Compound	Space group	Method	Result
In3Se	R-3m	r2SCAN+rVV10	electric field gradient Vzz at Se 5.36 ×10²¹ V/m²; quadrupole asymmetry parameter for selenium 0.00
Bi3AsSe2	C2/c	r2SCAN+rVV10	electric field gradient Vzz at As -7.14 ×10²¹ V/m²; quadrupole asymmetry parameter for arsenic 0.57; magnitude of CQ(As) 53.7 MHz; frequency of the uppermost As NQR line 28.2 MHz
ZnRhNiNb	I-4m2	r2SCAN	electric field gradient Vzz at Nb 1.13 ×10²¹ V/m²; quadrupole asymmetry parameter for niobium 0.00; magnitude of CQ(Nb) 8.72 MHz; frequency of the uppermost Nb NQR line 1.45 MHz; electric field gradient Vzz at Ni -3.99 ×10²¹ V/m²; quadrupole asymmetry parameter for nickel 0.00
PdCdMgO4	Imma	r2SCAN	electric field gradient Vzz at Mg 2.06 ×10²¹ V/m²; quadrupole asymmetry parameter for magnesium 0.60; magnitude of CQ(Mg) 9.90 MHz; frequency of the uppermost Mg NQR line 2.80 MHz; electric field gradient Vzz at Cd -7.87 ×10²¹ V/m²; quadrupole asymmetry parameter for cadmium 0.57
elpasolite AlNaRb2F6	Fm-3m	r2SCAN	electric field gradient Vzz at Rb 0.00 ×10²¹ V/m²; electric field gradient Vzz at Na 0.00 ×10²¹ V/m²; electric field gradient Vzz at Al 0.00 ×10²¹ V/m²; electric field gradient Vzz at F 6.56 ×10²¹ V/m²; quadrupole asymmetry parameter for fluorine 0.00
Ba2IrS	P21/m	r2SCAN+rVV10	electric field gradient Vzz at S -1.27 ×10²¹ V/m²; quadrupole asymmetry parameter for sulfur 0.35; magnitude of CQ(S) 2.13 MHz; frequency of the uppermost S NQR line 1.09 MHz
NpTl3K2O6	C2/m	r2SCAN	electric field gradient Vzz at K 2.35 ×10²¹ V/m²; quadrupole asymmetry parameter for potassium 0.73; magnitude of CQ(K) 3.43 MHz; frequency of the uppermost K NQR line 1.86 MHz; electric field gradient Vzz at Np -33.3 ×10²¹ V/m²; quadrupole asymmetry parameter for neptunium 0.10
Cu3Na3P2	R-3m	r2SCAN	electric field gradient Vzz at Cu -8.85 ×10²¹ V/m²; quadrupole asymmetry parameter for copper 0.16; magnitude of CQ(Cu) 47.1 MHz; frequency of the uppermost Cu NQR line 23.6 MHz; electric field gradient Vzz at P -0.60 ×10²¹ V/m²; quadrupole asymmetry parameter for phosphorus 0.00
AlCaBa2Ge2	Ibam	r2SCAN	electric field gradient Vzz at Ge -8.85 ×10²¹ V/m²; quadrupole asymmetry parameter for germanium 0.37; magnitude of CQ(Ge) 42.0 MHz; frequency of the uppermost Ge NQR line 6.92 MHz
Ta4N5	I4/m	r2SCAN	electric field gradient Vzz at Ta 2.45 ×10²¹ V/m²; quadrupole asymmetry parameter for tantalum 0.35; magnitude of CQ(Ta) 188 MHz; frequency of the uppermost Ta NQR line 39.7 MHz
Zr4HfScSi4	P4/m	r2SCAN	electric field gradient Vzz at Si 2.09 ×10²¹ V/m²; quadrupole asymmetry parameter for silicon 0.00
UIBr6	C2/m	r2SCAN+rVV10	electric field gradient Vzz at I 180 ×10²¹ V/m²; quadrupole asymmetry parameter for iodine 0.01; magnitude of CQ(I) 2998 MHz; frequency of the uppermost I NQR line 900 MHz
TlPd(SO4)2	P-1	r2SCAN	electric field gradient Vzz at Tl 6.66 ×10²¹ V/m²; quadrupole asymmetry parameter for thallium 0.18; electric field gradient Vzz at S -2.61 ×10²¹ V/m²; quadrupole asymmetry parameter for sulfur 0.82; magnitude of CQ(S) 4.38 MHz; frequency of the uppermost S NQR line 2.42 MHz
HfLiKO3	Cmcm	r2SCAN	electric field gradient Vzz at K 3.57 ×10²¹ V/m²; quadrupole asymmetry parameter for potassium 0.36; magnitude of CQ(K) 5.21 MHz; frequency of the uppermost K NQR line 2.66 MHz; electric field gradient Vzz at Li -0.137 ×10²¹ V/m²; quadrupole asymmetry parameter for lithium 0.55
MnK2CsCl8	P2/m	r2SCAN+U+rVV10	electric field gradient Vzz at Cs 6.15 ×10²¹ V/m²; quadrupole asymmetry parameter for cesium 0.23; magnitude of CQ(Cs) 0.510 MHz; frequency of the uppermost Cs NQR line 0.109 MHz; electric field gradient Vzz at K -1.31 ×10²¹ V/m²; quadrupole asymmetry parameter for potassium 0.28
C16H16BLiO20	I-4	r2SCAN+rVV10	electric field gradient Vzz at Li 0.009 ×10²¹ V/m²; quadrupole asymmetry parameter for lithium 0.00; magnitude of CQ(Li) 0.0085 MHz; frequency of the uppermost Li NQR line 0.0042 MHz; electric field gradient Vzz at B -0.48 ×10²¹ V/m²; quadrupole asymmetry parameter for boron 0.00
NiCo3La2As4	P-4m2	r2SCAN	electric field gradient Vzz at La -0.55 ×10²¹ V/m²; quadrupole asymmetry parameter for lanthanum 0.68; magnitude of CQ(La) 2.72 MHz; frequency of the uppermost La NQR line 0.554 MHz; electric field gradient Vzz at Ni -2.98 ×10²¹ V/m²; quadrupole asymmetry parameter for nickel 0.00
ordered Rb0.5Li0.5InI4	P-3	r2SCAN+rVV10	electric field gradient Vzz at Rb -0.04 ×10²¹ V/m²; quadrupole asymmetry parameter for rubidium 0.00; magnitude of CQ(Rb) 0.129 MHz; frequency of the uppermost Rb NQR line 0.064 MHz; electric field gradient Vzz at Li 0.00 ×10²¹ V/m²; electric field gradient Vzz at In -0.34 ×10²¹ V/m²
Al2Zn4Ti3	C2/m	r2SCAN	electric field gradient Vzz at Al 2.19 ×10²¹ V/m²; quadrupole asymmetry parameter for aluminum 0.06; magnitude of CQ(Al) 7.78 MHz; frequency of the uppermost Al NQR line 2.33 MHz
CoZnMgF6	P-31c	r2SCAN+U	electric field gradient Vzz at Mg 0.186 ×10²¹ V/m²; quadrupole asymmetry parameter for magnesium 0.00; magnitude of CQ(Mg) 0.895 MHz; frequency of the uppermost Mg NQR line 0.268 MHz; electric field gradient Vzz at Zn 1.21 ×10²¹ V/m²; quadrupole asymmetry parameter for zinc 0.00
NiBa3Sb2O9	P63/mmc	r2SCAN+U	electric field gradient Vzz at Ni -0.088 ×10²¹ V/m²; quadrupole asymmetry parameter for nickel 0.13; magnitude of CQ(Ni) 0.344 MHz; frequency of the uppermost Ni NQR line 0.172 MHz; electric field gradient Vzz at Sb 1.38 ×10²¹ V/m²; quadrupole asymmetry parameter for antimony 0.10
CsLi2BrCl2	Cmcm	r2SCAN+rVV10	electric field gradient Vzz at Cl -1.21 ×10²¹ V/m²; quadrupole asymmetry parameter for chlorine 0.29; magnitude of CQ(Cl) 2.39 MHz; frequency of the uppermost Cl NQR line 1.21 MHz
GaAu2Mg7	P3m1	r2SCAN	electric field gradient Vzz at Ga 3.93 ×10²¹ V/m²; quadrupole asymmetry parameter for gallium 0.00; magnitude of CQ(Ga) 16.3 MHz; frequency of the uppermost Ga NQR line 8.13 MHz
SrMn6O11	Cmc21	r2SCAN+U	electric field gradient Vzz at Sr -5.41 ×10²¹ V/m²; quadrupole asymmetry parameter for strontium 0.35; magnitude of CQ(Sr) 39.9 MHz; frequency of the uppermost Sr NQR line 6.58 MHz